* Fr2KYCl6 in Fm-3m: r2SCAN+rVV10 position of the highest-frequency peak in the chlorine NQR spectrum 2.27 MHz
* RaBe2As2 in I4/mmm: r²SCAN position of the highest-frequency peak in the arsenic NQR spectrum 7.16 MHz
* Rb2SrPuO6 in Fm-3m: r²SCAN position of the highest-frequency peak in the oxygen NQR spectrum 0.944 MHz